DFT results

KRaBP₂O₈ (Cc, no. 9)
functional: r2SCAN meta-GGA
principal component of the electric field gradient at the boron site: -0.112 ×10²¹ V/m²
EFG asymmetry parameter η at the B site: 0.74
abs(C_Q) for B: 0.110 MHz
highest NQR transition frequency for B: 0.060 MHz

AsN₂Se₂ (C2/m, no. 12)
functional: r2SCAN+rVV10
principal component of the electric field gradient at the arsenic site: 2.25 ×10²¹ V/m²
EFG asymmetry parameter η at the As site: 0.26
abs(C_Q) for As: 16.9 MHz
highest NQR transition frequency for As: 8.55 MHz
principal component of the electric field gradient at the nitrogen site: -11.4 ×10²¹ V/m²
EFG asymmetry parameter η at the N site: 0.01

La₂SnGe (P2₁/m, no. 11)
functional: r2SCAN meta-GGA
principal component of the electric field gradient at the tin site: -17.9 ×10²¹ V/m²
EFG asymmetry parameter η at the Sn site: 0.55
principal component of the electric field gradient at the germanium site: -9.31 ×10²¹ V/m²
EFG asymmetry parameter η at the Ge site: 0.09
abs(C_Q) for Ge: 44.1 MHz
highest NQR transition frequency for Ge: 7.35 MHz

RbLuFeO₃ (Cmcm, no. 63)
functional: r2SCAN+U
principal component of the electric field gradient at the rubidium site: 5.49 ×10²¹ V/m²
EFG asymmetry parameter η at the Rb site: 0.06
abs(C_Q) for Rb: 17.7 MHz
highest NQR transition frequency for Rb: 8.86 MHz
principal component of the electric field gradient at the lutetium site: -20.2 ×10²¹ V/m²
EFG asymmetry parameter η at the Lu site: 0.62